* BaZnSi2O6 (I4/m): GGA-PBE ΔE_f -2.58 eV atom⁻¹
* SrCu2Se2 (I4/mmm, tetragonal): PET-OMAD-S (machine-learned potential) ΔE_f -0.84 eV atom⁻¹
* RbRh2As2 (I4/mmm): r²SCAN+rVV10 ΔE_f -0.69 eV atom⁻¹
* AgAsSe2 (Cc, monoclinic): r²SCAN+rVV10 ΔE_f -0.12 eV atom⁻¹; vs observed: AgAsSe2 (phase not stated): formation enthalpy -54.4 kJ/mol (298 K, EMF)
* W7Ti (Pm-3, cubic): GGA-PBEsol ΔE_f 0.09 eV atom⁻¹
* Li3Mn2OsO6 (C2/m, monoclinic): r²SCAN ΔE_f -1.82 eV atom⁻¹
* beta-ZrNiH (Cmcm, orthorhombic): r²SCAN ΔE_f -0.46 eV atom⁻¹
* Rb2Pd3Se4 (Fddd, orthorhombic): r²SCAN ΔE_f -0.83 eV atom⁻¹
* Eu2O2Se (P-3m1, trigonal): r²SCAN ΔE_f -2.78 eV atom⁻¹
* zircon-type ScAsO4: GGA-PBEsol ΔE_f -2.33 eV atom⁻¹
* LiPO3 (Ama2): r²SCAN+rVV10 ΔE_f -2.46 eV atom⁻¹; vs observed: LiPO3 (monoclinic, P2/c): formation enthalpy -1254.8 kJ/mol (298 K)
* ScInAl2N4 (P4mm, tetragonal): GGA-PBEsol ΔE_f -1.04 eV atom⁻¹
* Sc2VW2C5 (P-6m2, hexagonal): r²SCAN ΔE_f -0.46 eV atom⁻¹
* RbNiCrF6 (Imma, orthorhombic): r²SCAN+U ΔE_f -2.85 eV atom⁻¹
* PdIn2I8 (C2/m, monoclinic): optB86b-vdW ΔE_f -0.36 eV atom⁻¹
* Na2VF4 (Pbam, orthorhombic): r²SCAN+U ΔE_f -3.00 eV atom⁻¹
* Tl3TaS4 (I-43m, cubic): r²SCAN ΔE_f -0.82 eV atom⁻¹
* HfZrBSi (P4/mmm): r²SCAN ΔE_f -0.43 eV atom⁻¹
* Li3Ti3O7 (R3): r²SCAN ΔE_f -2.96 eV atom⁻¹
* BaSrBiTaO6 (P21): HSE06 ΔE_f -2.58 eV atom⁻¹
* monoclinic CrCl3: r²SCAN+rVV10 ΔE_f -1.59 eV atom⁻¹; vs observed: formation enthalpy -560 kJ/mol (monoclinic)
* LiCaAl (Pnma, orthorhombic): r²SCAN ΔE_f -0.18 eV atom⁻¹
* SiI3 (R-3, rhombohedral): r²SCAN+D4 ΔE_f -0.41 eV atom⁻¹
* TlAlTe2 (I-42d, tetragonal): r²SCAN+rVV10 ΔE_f -0.47 eV atom⁻¹